CuZnVO4 in Imma was studied in r2SCAN+U, where its shear modulus equals 58 GPa and its Young's modulus equals 158 GPa.
chalcopyrite copper aluminum ditelluride was studied in r2SCAN+rVV10, where its shear modulus equals 27 GPa and its Young's modulus equals 70 GPa.
Within DFT (r2SCAN), Pr2NiZn in P21/m is found to have a shear modulus of 12 GPa and a Young's modulus of 34 GPa.
Within DFT (r2SCAN), In3Ca2Si2 in C2/m is found to have a shear modulus of 29.2 GPa, a Young's modulus of 73.1 GPa, a Poisson ratio of 0.25, a density of 4.81 g/cm³, a hydrostatic bulk modulus of 48.4 GPa and a universal anisotropy index of 0.83.
Within DFT (r2SCAN), ScHfCo in C2/m is found to have a shear modulus of 42.1 GPa, a Young's modulus of 110 GPa, a Poisson ratio of 0.31, a density of 8.38 g/cm³, a hydrostatic bulk modulus of 95.2 GPa and a universal anisotropy index of 0.46.
Within r2SCAN+rVV10, Y3Bi2S in P-3m1 is found to have a shear modulus of 42.9 GPa, a Young's modulus of 107 GPa, a Poisson ratio of 0.25, a density of 7.22 g/cm³, a hydrostatic bulk modulus of 69.9 GPa and a universal anisotropy index of 1.0.
Within r2SCAN+rVV10, Ba3PS in P21/m is found to have a shear modulus of 11.7 GPa, a Young's modulus of 30.0 GPa, a Poisson ratio of 0.28, a density of 3.90 g/cm³, a hydrostatic bulk modulus of 22.4 GPa and a universal anisotropy index of 0.61.
Within DFT (r2SCAN), Sc2SbS in Pnma is found to have a shear modulus of 52 GPa and a Young's modulus of 130 GPa.
Within DFT (r2SCAN), Rh3Fe in P63/mmc is found to have a shear modulus of 106 GPa and a Young's modulus of 277 GPa.
Within DFT (r2SCAN), RhNi8Co2 in C2/m is found to have a shear modulus of 103 GPa, a Young's modulus of 269 GPa, a Poisson ratio of 0.30, a density of 9.55 g/cm³, a hydrostatic bulk modulus of 224 GPa and a universal anisotropy index of 1.2.
Within r2SCAN+rVV10, Y8Sb4AsSe3 in R-3m is found to have a shear modulus of 47.0 GPa, a Young's modulus of 116 GPa, a Poisson ratio of 0.24, a density of 5.88 g/cm³, a hydrostatic bulk modulus of 74.2 GPa and a universal anisotropy index of 1.0.
HfTi3 in P63/mmc was studied in DFT (r2SCAN), where its shear modulus equals 53.3 GPa, its Young's modulus equals 138 GPa, its Poisson ratio equals 0.30, its density equals 7.19 g/cm³, its hydrostatic bulk modulus equals 114 GPa and its universal anisotropy index equals 0.01.